Calculated properties

## USnF6 [P2/c]
DFT-HSE06 results
calculated VBM–CBM gap: 3.32 eV